Computed values

L10 VIr [P4/mmm], -0.5% biaxial strain in the (100) plane / PBEsol+DMFT / electronic heat capacity coefficient 6.576 mJ/(mol K²)
MnFeGa [#107] / PBEsol+DMFT / electronic heat capacity coefficient 10.818 mJ/(mol K²)
Rb4CaPu3O8 [#166] / r²SCAN / E_hull 0.0 meV per atom / E_coh 5.03 eV atom⁻¹ / DOS at E_F 0.48 per eV per atom / band value of the electronic specific heat coefficient 17.9 mJ/(mol K²) / volumetric mass density 7.17 g/cc / energy of formation including the spin-orbit interaction -2.689 eV atom⁻¹
Sc6BiSb2As3 [#12] / r²SCAN / E_hull 25 meV per atom / E_coh 4.63 eV atom⁻¹ / DOS at E_F 0.16 per eV per atom / band value of the electronic specific heat coefficient 4.7 mJ/(mol K²) / volumetric mass density 5.67 g/cc / energy of formation including the spin-orbit interaction -1.287 eV atom⁻¹
amorphous B0.46N0.46H0.08 (ρ = 2.595 g/cm³) / r2SCAN+rVV10 (remark: a learned potential made the glass) / vibrational entropy (300 K) 0.729 k_B per atom / zero-point energy per atom 159 meV per atom
YPtGe [#62] / r²SCAN / S_vib(50 K) 14.4 J/(mol K) / S_vib(100 K) 44.1 J/(mol K) / S_vib(200 K) 87.6 J/(mol K) / S_vib(298 K) 115.8 J/(mol K) / S_vib(600 K) 167.1 J/(mol K) / S_vib(1000 K) 204.9 J/(mol K)
Hf2CuAl3 [#194] / r²SCAN / E_hull 5 meV per atom / E_coh 5.06 eV atom⁻¹ / DOS at E_F 0.53 per eV per atom / band value of the electronic specific heat coefficient 7.50 mJ/(mol K²) / volumetric mass density 8.46 g/cc / energy of formation including the spin-orbit interaction -0.497 eV atom⁻¹
CuFeSb [#129] / PBEsol+DMFT / electronic heat capacity coefficient 58.44 mJ/(mol K²)